[PET-MAD-S 1.6 (machine-learned potential)] Zn2Sn2P3Sb (C2): bulk modulus B = 61 GPa
[MS0] PtCuAl4 (R-3m): formation energy per atom = -0.61 eV atom⁻¹
[r2SCAN shifted to the HSE06 gap] LiAc4CuO8 (Cmmm): static refractive index n(0) = 2.10, high-frequency dielectric constant = 4.43, real refractive index (589 nm) = 2.35, Δn (long-wavelength limit) = 0.183, 589 nm birefringence = 0.367, direct-transition absorption onset at α = 1 × 10⁴ cm⁻¹ = 2.00 eV
[r2SCAN+D3(BJ)] ZrTa2Pt2Se10 (P3m1), Pt-site Sb (site 2 of 2), 1 in 6: average DOS within approximately ±0.4 eV of the Fermi level = 0.336 states/eV per atom
[r²SCAN] Zn3(BO3)2 (P-1): m_h* at 10° from [01−1] = 2.3 m_0, hole effective mass at 22° from the normal to the bc plane = 3.1 m_0, m_h* at 15° from [111] = 14 m_0
[r2SCAN+U] Mn3WO6 (R-3), at 300 K: frequency at which the normalised accumulated lattice thermal conductivity reaches 50% = 50 cm-1, frequency at which the normalised accumulated lattice thermal conductivity reaches 90% = 201 cm-1
[HISS] Hf2NiAsP(10-10) (P6_3/mmc), 13.0 Å film (remark: doubtful: it includes the strain energy of another functional's geometry): E_surf = 2.10 J m-2
[r2SCAN+rVV10] BaAg2GeSeS3 (Cm): electric field gradient V_zz at Ag = 11.4 ×10²¹ V/m², electric field gradient asymmetry η at the silver nucleus = 0.04, electric field gradient V_zz at Ba = -2.30 ×10²¹ V/m², electric field gradient asymmetry η at the barium nucleus = 0.13, magnitude of the Ba quadrupole coupling constant = 13.1 MHz, highest zero-field quadrupole resonance frequency of the Ba nuclei = 6.57 MHz
[GGA-PBEsol] ordered Mg0.75Hg0.25O (P4/mmm): formation energy per atom = -2.03 eV atom⁻¹
[r2SCAN+rVV10] alpha-Zn3P2 (P4_2/nmc): a = 7.998 Å, unit-cell parameter c = 11.288 Å; vs lab value: a = 8.1, c = 11.45 Å (tetragonal)
[r²SCAN] ordered In0.5Al0.5N (Pna2_1): hole Fröhlich mass = 1.8 m_0, electron effective mass in the Fröhlich model = 0.22 m_0
[r2SCAN+rVV10] Lu6Al2C (P4/mmm): magnetic moment per atom = 0.00 μ_B/atom
[r²SCAN] Sr2Zn3In (Fmmm): plasma frequency ω_p = 4.30 eV, square root of the mean-square Fermi velocity = 5.20 ×10⁵ m/s, product of electrical resistivity ρ and carrier mean free path λ = 15.4 ×10⁻¹⁶ Ω m², lowest plasma frequency ω_p = 3.45 eV, highest plasma frequency ω_p in any direction = 4.71 eV, product of bulk resistivity and mean free path (ρ_0λ) along the optimal axis = 13.3 ×10⁻¹⁶ Ω m²
[r²SCAN] SrTi2Ir2 (I4/mmm): magnitude of the Ti quadrupole coupling constant = 24.5 MHz, highest zero-field quadrupole resonance frequency of the Ti nuclei = 5.26 MHz
[r2SCAN+rVV10] La3SbPN (P21/m): mean La Bader volume = 25.3 Å³, mean Sb Bader volume = 53.8 Å³, mean P Bader volume = 34.2 Å³, mean N Bader volume = 16.9 Å³
[r2SCAN0] rock-salt YbSe: formation energy per atom = -2.41 eV atom⁻¹; vs lab value: formation enthalpy = -443.9 kJ/mol (298 K, mean of second and third law, EuSe thermal functions used, Knudsen weight loss)